{"formula": "ordered LaNi2Ga0.5Al0.5", "sg": "P-3m1", "xc": "DFT (r2SCAN)", "states at the Fermi level per eV per atom of its element (La 5d)": 0.71, "states at the Fermi level per eV per atom of its element (La 4f)": 0.094, "states at the Fermi level per eV per atom of its element (Ni 3d)": 0.49, "states at the Fermi level per eV per atom of its element (Ga 4s)": 0.037, "states at the Fermi level per eV per atom of its element (Ga 4p)": 0.55, "states at the Fermi level per eV per atom of its element (Al 3p)": 0.65}
{"formula": "SrNiPdSi2", "sg": "I-4m2", "xc": "DFT (r2SCAN)", "states at the Fermi level per eV per atom of its element (Sr 4d)": 0.47, "states at the Fermi level per eV per atom of its element (Ni 3d)": 0.78, "states at the Fermi level per eV per atom of its element (Pd 4d)": 0.32, "states at the Fermi level per eV per atom of its element (Si 3p)": 0.48}
{"formula": "PtAlTeO6", "sg": "P4_2nm", "xc": "DFT (r2SCAN)", "states at the Fermi level per eV per atom of its element (Pt 5d)": 0.45, "states at the Fermi level per eV per atom of its element (Al 3p)": 0.041, "states at the Fermi level per eV per atom of its element (Te 5s)": 0.47, "states at the Fermi level per eV per atom of its element (Te 5p)": 0.030, "states at the Fermi level per eV per atom of its element (O 2p)": 0.18}
{"formula": "CuMg7O8", "sg": "P4/mmm", "xc": "DFT (r2SCAN)", "states at the Fermi level per eV per atom of its element (Cu 3d)": 0.65, "states at the Fermi level per eV per atom of its element (O 2p)": 0.047}
{"formula": "Y9Mg3C2", "sg": "P-3m1", "xc": "DFT (r2SCAN)", "states at the Fermi level per eV per atom of its element (Y 4d)": 1.18, "states at the Fermi level per eV per atom of its element (C 2p)": 0.044}
{"formula": "Y3RhPd2InSn2", "sg": "Amm2", "xc": "DFT (r2SCAN)", "states at the Fermi level per eV per atom of its element (Y 4d)": 0.62, "states at the Fermi level per eV per atom of its element (Rh 4d)": 0.36, "states at the Fermi level per eV per atom of its element (Pd 4d)": 0.11, "states at the Fermi level per eV per atom of its element (In 5s)": 0.018, "states at the Fermi level per eV per atom of its element (In 5p)": 0.48, "states at the Fermi level per eV per atom of its element (Sn 5s)": 0.014}
{"formula": "Ce2Np2S7", "sg": "Imm2", "xc": "DFT (r2SCAN)", "states at the Fermi level per eV per atom of its element (Ce 5d)": 0.062, "states at the Fermi level per eV per atom of its element (Ce 4f)": 2.47, "states at the Fermi level per eV per atom of its element (Np 6d)": 0.093, "states at the Fermi level per eV per atom of its element (Np 5f)": 1.22, "states at the Fermi level per eV per atom of its element (S 3p)": 0.095}
{"formula": "V2RuIr5", "sg": "Pbam", "xc": "DFT (r2SCAN)", "states at the Fermi level per eV per atom of its element (V 3d)": 0.49, "states at the Fermi level per eV per atom of its element (Ru 4d)": 0.78, "states at the Fermi level per eV per atom of its element (Ir 5d)": 0.52}
{"formula": "SrPd2Bi", "sg": "R-3m", "xc": "r2SCAN+rVV10", "states at the Fermi level per eV per atom of its element (Sr 4d)": 0.30, "states at the Fermi level per eV per atom of its element (Pd 4d)": 0.41, "states at the Fermi level per eV per atom of its element (Bi 6s)": 0.064, "states at the Fermi level per eV per atom of its element (Bi 6p)": 0.73}
{"formula": "TiFe5Co6", "sg": "Cmmm", "xc": "DFT (r2SCAN)", "states at the Fermi level per eV per atom of its element (Ti 3d)": 0.89, "states at the Fermi level per eV per atom of its element (Fe 3d)": 0.37, "states at the Fermi level per eV per atom of its element (Co 3d)": 0.16}
{"formula": "YAuSi", "sg": "P-6m2", "xc": "DFT (r2SCAN)", "states at the Fermi level per eV per atom of its element (Y 4d)": 0.80, "states at the Fermi level per eV per atom of its element (Au 5d)": 0.10, "states at the Fermi level per eV per atom of its element (Si 3p)": 0.35}
{"formula": "V4Ru4Pt5", "sg": "I4/m", "xc": "DFT (r2SCAN)", "states at the Fermi level per eV per atom of its element (V 3d)": 0.94, "states at the Fermi level per eV per atom of its element (Ru 4d)": 0.85, "states at the Fermi level per eV per atom of its element (Pt 5d)": 0.35}